Computed values

YFe2GeSi (I4mm) / DFT (LDA) / computed band gap 0.00 eV
CaBiVO5 (Pbca) / DFT (r2SCAN) / electrons per atom (filled shells, O 2p) 5.0 / band centre from the valence band top (filled shells, O 2p) -1.97 eV